Calculated properties

DFT (r2SCAN) run on Mg2ZrFe9 [R-3m] finished: convex hull distance ΔE_hull = 127 meV atom⁻¹, E_coh = 4.19 eV per atom, D(EF) = 0.62 per eV per atom, Sommerfeld parameter γ from the bare DOS at EF = 17.6 mJ/(mol K²), calculated density = 6.31 g/cm³
DFT (r2SCAN) run on Pt8Au [Immm] finished: convex hull distance ΔE_hull = 30 meV atom⁻¹, E_coh = 5.40 eV per atom, D(EF) = 1.52 per eV per atom, Sommerfeld parameter γ from the bare DOS at EF = 32.31 mJ/(mol K²), calculated density = 20.91 g/cm³, ΔEf with SOC = 0.022 eV per atom
r2SCAN+rVV10 run on Y5SbSe4 [Immm] finished: convex hull distance ΔE_hull = 11 meV atom⁻¹, E_coh = 5.44 eV per atom, D(EF) = 0.47 per eV per atom, Sommerfeld parameter γ from the bare DOS at EF = 11.0 mJ/(mol K²), calculated density = 5.90 g/cm³, ΔEf with SOC = -1.908 eV per atom
DFT (r2SCAN) run on Ca2Ir2Sn [C2/c] finished: convex hull distance ΔE_hull = 0.0 meV atom⁻¹, E_coh = 4.99 eV per atom, D(EF) = 0.18 per eV per atom, Sommerfeld parameter γ from the bare DOS at EF = 2.05 mJ/(mol K²), calculated density = 8.64 g/cm³, ΔEf with SOC = -0.634 eV per atom
DFT (r2SCAN) run on CoNi2Ga6 [P-3m1] finished: convex hull distance ΔE_hull = 86 meV atom⁻¹, E_coh = 3.69 eV per atom, D(EF) = 0.47 per eV per atom, Sommerfeld parameter γ from the bare DOS at EF = 9.90 mJ/(mol K²), calculated density = 7.42 g/cm³
DFT (r2SCAN) run on ordered BaMg2Sn0.5Ge1.5 [P-4m2] finished: convex hull distance ΔE_hull = 29 meV atom⁻¹, E_coh = 3.11 eV per atom, D(EF) = 0.20 per eV per atom, Sommerfeld parameter γ from the bare DOS at EF = 2.35 mJ/(mol K²), calculated density = 4.58 g/cm³, ΔEf with SOC = -0.534 eV per atom
DFT (r2SCAN) run on MgAu6Ge2 [C2/m] finished: convex hull distance ΔE_hull = 126 meV atom⁻¹, E_coh = 3.39 eV per atom, D(EF) = 0.27 per eV per atom, Sommerfeld parameter γ from the bare DOS at EF = 5.85 mJ/(mol K²), calculated density = 13.36 g/cm³, ΔEf with SOC = -0.062 eV per atom
DFT (r2SCAN) run on Ta2S [Pbcm] finished: convex hull distance ΔE_hull = 27 meV atom⁻¹, E_coh = 7.00 eV per atom, D(EF) = 0.33 per eV per atom, Sommerfeld parameter γ from the bare DOS at EF = 2.31 mJ/(mol K²), calculated density = 12.41 g/cm³, ΔEf with SOC = -0.712 eV per atom